DFT results

PET-OMAD-S (machine-learned potential) predicts that BaAgP (P-6m2) has a volume of the conventional unit cell of 75.93 Å³, a number of atoms in the cell of 3 and a volume per atom of 25.31 Å³.
GGA-PBEsol predicts that NaAgCl₂ (P3m1, #156) has a unit cell volume of 252.8 Å³, a number of formula units Z of 3 and a volume per atom of 21.06 Å³.
r²SCAN gives Hf₄GeC₂S (P6̄m2, #187) a volume of the conventional unit cell of 122.9 Å³ and a number of atoms in the cell of 8.
PBEsol+U predicts that half-Heusler ScNiSb (F-43m) has a unit cell volume (Z = 4) of 215.1 Å³.
r²SCAN predicts that Cs₂PbSnBrCl₅ (I4mm, #107) has a unit cell volume (Z = 2) of 726.2 Å³.
HISS gives CsMg₄PAs₂ (P4/mmm, #123) a unit cell volume of 210.0 Å³, a number of formula units Z of 1 and a volume per atom of 26.26 Å³.
HSE predicts that NaMnF3 (P1) has a unit cell volume (30 atoms) of 402.6 Å³ and a volume per atom of 13.42 Å³.
PET-MAD-S 1.6 (machine-learned potential) predicts that antifluorite lithium selenide has a cell volume V of 214.3 Å³ and a number of formula units Z of 4.
r²SCAN predicts that La₃Mg₃TlIn₂ (P6̄2m, #189) has a unit-cell volume of 258.4 Å³ and a number of formula units Z of 1.
r²SCAN predicts that MoMnP2 (P63/mmc) has a volume of the unit cell (8 atoms) of 111.6 Å³.
GGA-PBE predicts that TiCoGe (P6̄2m, #189) has a conventional cell volume (Z = 3) of 124.0 Å³.
PET-OMAD-S (machine-learned potential) gives AgBC₄PN₃ (R3m, #160) a unit cell volume (hexagonal axes, Z = 3) of 606.2 Å³ and a volume per atom of 20.21 Å³.